cubic Co3NiAl4 (space group #229) / LDA / total spin moment per formula unit 0.00 μB
tetragonal CrVOI2 (space group #131) / r2SCAN (remark: the magnetic order is undecided) / magnetic moment per formula unit 1.10 μB
tetragonal TiCuAu (space group #107) / HSE06 (remark: other calculations of this phase find no net moment) / total magnetic moment 0.61 μB per formula unit
rhombohedral La2FeScO6 (space group #148) / rSCAN (remark: other calculations of this phase find no net moment) / total magnetic moment 5.0 μB/formula unit
orthorhombic MnNiCl4 (space group #65) / PBEsol+U (remark: another spin order may be lower) / magnetic moment per formula unit 3.0 μB
tetragonal Li2HfVO4 (space group #119) / r2SCAN+U / total spin moment per formula unit 0.00 μB
monoclinic LaY3I6 (space group #8) / r2SCAN+rVV10 / magnetic moment 0.00 μB per formula unit
Ti3Co2In3 (space group P-62m) / r2SCAN / magnetic moment per formula unit 0.00 μB
YMoC2 (space group Pnma) / PBEsol / magnetic moment 0.00 μB per formula unit
hexagonal U5Ge4 (space group #193) / r2SCAN / total magnetic moment per formula unit 14.92 μB
CaLaNiN (space group Cmcm) / r2SCAN / magnetic moment per formula unit 0.00 μB
Y4RuPt6Ge6 (space group Im-3m) / r2SCAN / magnetic moment per formula unit 0.00 μB